MgZn2Se2Te [P3m1, #156] / DFT (PBE) / conventional cell volume (6 atoms): 160.1 Å³
Ti3SiC [Pm-3m] / DFT (PBEsol) / volume of the unit cell (Z = 1): 68.17 Å³ / volume per atom: 13.63 Å³
NbRu4Al3 [I41/amd, #141] / DFT (PBEsol) / cell volume V (32 atoms): 440.7 Å³
cubic platinum dibismuthide / WC / cell volume V (12 atoms): 311.4 Å³
CuAuSi [F-43m, #216] / DFT (r2SCAN) / unit cell volume: 189.5 Å³ / number of formula units Z: 4 / volume per atom: 15.79 Å³
CsCl-type YIn / rVV10 / unit cell volume (2 atoms): 53.69 Å³
TaMo4 [P-1, #2] / r2SCAN+SOC / unit-cell volume: 80.20 Å³ / number of formula units Z: 1 / volume per atom: 16.04 Å³
AuTaNbSb3 [I212121, #24] / PET-OMat-S (machine-learned potential) / unit cell volume (24 atoms): 511.9 Å³
MnFeRuAs [F-43m, #216] / DFT (r2SCAN) / unit cell volume: 205.8 Å³ / number of atoms in the cell: 16 / volume per atom: 12.86 Å³
WAlO4 [Cmmm, #65] / PET-MAD-S 1.6 (machine-learned potential) / volume of the conventional unit cell (12 atoms): 119.2 Å³
CoSnO4 [P2/m, #10] / r2SCAN+U+rVV10 / cell volume: 188.3 Å³ / number of atoms in the cell: 18
alumotantite (aluminum orthotantalate) / hybrid DFT (HSE06) / unit cell volume (24 atoms): 239.3 Å³
D019 Mn3Ge / MACE-MPA-0 (machine-learned potential) / unit cell volume (Z = 2): 94.95 Å³
L21 Ni2HfSn / DFT (LDA) / unit cell volume (16 atoms): 231.0 Å³
MgY2Ag [Ima2, #46] / DFT (r2SCAN) / unit cell volume (32 atoms): 828.2 Å³
FrK3Br4 [Cmmm, #65] / DFT (r2SCAN) / unit-cell volume (16 atoms): 643.2 Å³
Ba3Nb2TiO9 [P-3m1, #164] / GAM / unit-cell volume: 209.2 Å³ / number of atoms in the cell: 15
Ba4Cu4TeSSe4 [P-1, #2] / MACE-MPA-0 (machine-learned potential) / unit cell volume: 375.1 Å³ / number of atoms in the cell: 14
Cs2SnBrCl3I2 [Fmm2, #42] / hybrid DFT (HSE06) / conventional cell volume: 1414 Å³ / number of atoms in the cell: 36
Gd3Rh2Cd3 [P-62m, #189] / DFT (r2SCAN) / volume of the unit cell: 183.0 Å³ / number of formula units Z: 1 / volume per atom: 22.88 Å³
LiNbO3-type zinc metagermanate [R3c, #161] / DFT (LDA) / conventional cell volume (hexagonal axes, 30 atoms): 283.2 Å³
AuGaS2 [I-42d, #122] / optB88-vdW / unit cell volume (16 atoms): 351.4 Å³ / volume per atom: 21.97 Å³
johachidolite CaAlB3O7 / DFT (r2SCAN) / cell volume V: 407.5 Å³ / number of formula units Z: 4 / volume per atom: 8.490 Å³
sodium acid fluoride [R-3m, #166] / DFT (PBE) / cell volume (hexagonal axes): 151.0 Å³ / number of formula units Z: 3
Cu2Si [Immm, #71] / hybrid DFT (HSE06) / volume of the unit cell (6 atoms): 73.96 Å³
InGeS3 [P-31m, #162] / DFT (r2SCAN) / volume of the conventional unit cell: 236.9 Å³ / number of formula units Z: 2
Co4Ni3Pt [P2/m, #10] / DFT (PBEsol) / unit-cell volume: 88.91 Å³ / number of atoms in the cell: 8 / volume per atom: 11.11 Å³
RuCo3Ni2 [Pmmm, #47] / PET-OMat-S (machine-learned potential) / unit cell volume (6 atoms): 68.33 Å³ / volume per atom: 11.39 Å³
TiMo3 [Immm, #71] / DFT (r2SCAN) / unit-cell volume: 124.9 Å³ / number of formula units Z: 2
L12 niobium trialuminide / WC / conventional cell volume: 62.69 Å³ / number of formula units Z: 1
AlGaSe3 [Pmm2, #25] / DFT (PBEsol) / unit cell volume: 245.9 Å³ / number of atoms in the cell: 10
KAg2AsSe4 [I-42m, #121] / r2SCAN+rVV10 / unit cell volume: 420.6 Å³ / number of formula units Z: 2